1. Cs2HfF4I2 (I4/mmm): PET-MAD-S 1.6 (machine-learned potential) (remark: without LO-TO splitting) top zone-centre optical mode 583 1/cm